Simulation summary

Formula  Space group  System  Method  Remark  Result
BaPdIn  C2/m  (110) face, t$_{film}$ = 8.8 Å  HSE06 hybrid DFT  -  density of states N(E) averaged over approximately E$_{F}$ ± 0.2 eV 0.476 states/eV per atom
V$_{4}$Zn$_{4}$Co  I4/mmm  at the lattice parameters of V$_{4}$CoNi$_{4}$  r2SCAN meta-GGA  -  density of states N(E) averaged over approximately E$_{F}$ ± 0.2 eV 0.743 states/eV per atom
TaVMoRu  P4mm  +0.5% equibiaxial strain in (100)  DFT (PBEsol)  -  density of states N(E) averaged over approximately E$_{F}$ ± 0.2 eV 0.468 states/eV per atom; Fermi velocity averaged over the Fermi surface 3.714 10⁵ m/s; total energy per atom referenced to zero strain 1.158 meV/atom; mean in-plane stress σ$_{∥}$ (positive = tensile) 2.474 GPa
Ag$_{2}$Cu  I4/mmm  -  TM  -  density of states N(E) averaged over approximately E$_{F}$ ± 0.2 eV 0.284 states/eV per atom; Fermi velocity averaged over the Fermi surface 10.46 10⁵ m/s
δ-Al$_{3}$Ni$_{2}$  P$\bar{3}$m1  +2.25% shear, axes [0001] and [11$\bar{2}$0]  DFT (PBEsol)  -  density of states N(E) averaged over approximately E$_{F}$ ± 0.2 eV 0.261 states/eV per atom; total energy per atom referenced to zero strain 1.946 meV/atom; shear stress τ 2.100 GPa
V5CuFe4  P4/mmm  -  vdW-DF  -  density of states N(E) averaged over approximately E$_{F}$ ± 0.2 eV 1.088 states/eV per atom; spin polarization near the Fermi level 5.77 %; maximum site-projected spin moment 0.612 μB
Ti$_{2}$CuAl$_{3}$  Cmmm  at the lattice parameters of Ti$_{2}$PtAl$_{3}$  DFT (PBEsol)  -  density of states N(E) averaged over approximately E$_{F}$ ± 0.2 eV 0.559 states/eV per atom; free-carrier plasma energy averaged over all directions 3.418 eV; product of resistivity and electron mean free path, averaged over directions 16.54 10⁻¹⁶ Ω m²
KLaP  Imm2  at 6 gigapascals  WC  -  density of states N(E) averaged over approximately E$_{F}$ ± 0.2 eV 0.580 states/eV per atom
Mg$_{5}$Sb  Cmmm  -  PBEsol+D3(BJ)  -  density of states N(E) averaged over approximately E$_{F}$ ± 0.2 eV 0.409 states/eV per atom
Nb3In  Pm-3n  +1.5% uniaxial strain along [110], other dimensions held  MS1  -  density of states N(E) averaged over approximately E$_{F}$ ± 0.2 eV 1.476 states/eV per atom
BaSrNi$_{2}$Si$_{2}$  P4mm  -  HSE06 hybrid DFT  -  density of states N(E) averaged over approximately E$_{F}$ ± 0.2 eV 0.513 states/eV per atom; Hill-averaged shear modulus G$_{H}$ 16.92 GPa; Young's modulus E in the Hill approximation 42.62 GPa; C11 81.16 GPa; C12 8.36 GPa; C13 18.56 GPa
Ti$_{2}$Pt$_{2}$Ni$_{2}$InAl  P$\bar{4}$m2  -1% [001] uniaxial strain  r²SCAN+rVV10  -  density of states N(E) averaged over approximately E$_{F}$ ± 0.2 eV 0.734 states/eV per atom
SrCd$_{6}$As$_{2}$  P4/mmm  at 3 gigapascals  HSE06 hybrid DFT  doubtful  density of states N(E) averaged over approximately E$_{F}$ ± 0.2 eV 0.203 states/eV per atom
TaSSe  -  2D slab, uniaxial strain of +2% parallel to the shortest primitive vector  r2SCAN meta-GGA  -  density of states N(E) averaged over approximately E$_{F}$ ± 0.2 eV 0.800 states/eV per atom; total energy per atom referenced to zero strain 4.063 meV/atom; σ$_{2D}$ (uniaxial, tensile positive) 1.945 N/m
NbPd$_{4}$  I4/m  (001) plane strained biaxially by -1.5%, remaining dimensions unchanged  HSE06 hybrid DFT  -  density of states N(E) averaged over approximately E$_{F}$ ± 0.2 eV 0.518 states/eV per atom; total energy per atom referenced to zero strain 9.222 meV/atom; mean in-plane stress σ$_{∥}$ (positive = tensile) -6.852 GPa
ScTiZn  P4/nmm  -  r²SCAN+SOC  -  density of states N(E) averaged over approximately E$_{F}$ ± 0.2 eV 0.714 states/eV per atom